First-principles data

C8H20Cl4N2Pb (P21/c), hydrogen vacancy defect (v_H), reduced coordinates (0.48, 0.71, 0.28), position 4e
functional: r2SCAN+rVV10 with HSE06 band edges
remark: further charges may be stable; By its imaginary polar vibration the perfect crystal would distort at 0 K, and these numbers are for the undistorted form
transition level ε(+/0) measured from the VBM: 0.68 eV
transition level ε(+/0) measured down from the CBM: 3.21 eV
transition level ε(0/-) measured from the VBM: 3.82 eV
transition level ε(0/-) measured down from the CBM: 0.07 eV

monoclinic HfO2 (P21/c), barium–tin complex (Ba_Hf–Sn_Hf)
functional: PBE0
remark: some electrons of Ba_Hf–Sn_Hf(-4) may be the host's own; the host may rearrange around Ba_Hf–Sn_Hf(-4)
transition level ε(2-/4-) measured from the VBM: 5.35 eV

BeCdSn2As4 (I-4), tin antisite on the beryllium site (Sn_Be)
functional: r2SCAN+rVV10 with HSE06 band edges
remark: further charges may be stable
transition level ε(2+/+) measured from the VBM: 0.81 eV
transition level ε(2+/+) measured down from the CBM: 0.02 eV
transition level ε(+/0) measured from the VBM: 0.83 eV
transition level ε(+/0) measured down from the CBM: 0.01 eV

InGaZnO4 (P2/m), Li on Zn's site next to interstitial H, an ordered alloy
functional: PBE0
transition level ε(+/0) measured from the VBM: 0.52 eV

MgAl2O4 spinel (Fd-3m), Li on Mg's site
functional: HSE06 hybrid DFT
remark: further charges may be stable
transition level ε(0/-) measured from the VBM: 0.98 eV
transition level ε(0/-) measured down from the CBM: 6.19 eV

wurtzite BeO (P63mc), Li on Be's site next to a vacancy of O
functional: PBE0
remark: Li_Be–v_O(-3) is lower with its parts further apart; some electrons of Li_Be–v_O(-4) may be the host's own; Li_Be–v_O(-4) has rearranged away from the named sites; Li_Be–v_O(-4) may not be converged
transition level ε(3-/4-) measured from the VBM: 9.64 eV

orthorhombic Ba2SiO4 (Pnma), carbon at the oxygen position (C_O), crystallographic site 4c, frac. coords. [0.49, 0.25, 0.58]
functional: r2SCAN with HSE06 band edges
transition level ε(+/0) measured from the VBM: 2.61 eV
transition level ε(+/0) measured down from the CBM: 3.81 eV
transition level ε(0/-) measured from the VBM: 3.71 eV
transition level ε(0/-) measured down from the CBM: 2.71 eV

Ca2Mg2GeSi (P4mm), hydrogen interstitial (H_i)
functional: HSE06 hybrid DFT
transition level ε(0/-) measured from the VBM: 0.01 eV
transition level ε(0/-) measured down from the CBM: 0.48 eV

TiSnO4 (Cm), fluorine at the oxygen position (F_O), Wyckoff position 2a (0.12, 0, 0.78)
functional: HSE06 hybrid DFT
remark: further charges may be stable
transition level ε(+/0) measured from the VBM: 3.09 eV
transition level ε(+/0) measured down from the CBM: 0.58 eV

Ag3PS4 (Pmn21), sulfur vacancy defect (v_S), 4b (0.22, 0.66, 0.57)
functional: HSE06 hybrid DFT
remark: further charges may be stable
transition level ε(2+/0) measured from the VBM: 0.32 eV
transition level ε(2+/0) measured down from the CBM: 1.92 eV

hexagonal La2O3 (P-3m1), Si on La's site next to interstitial O
functional: r2SCAN meta-GGA
remark: the host may rearrange around Si_La–O_i(-3)
transition level ε(-/3-) measured from the VBM: 4.25 eV

quartz (SiO2) (P3221), boron–sodium complex (B_Si–Na_i)
functional: PBE0
remark: the host may rearrange around B_Si–Na_i(-2); some electrons of B_Si–Na_i(-2) may be the host's own
transition level ε(0/2-) measured from the VBM: 7.86 eV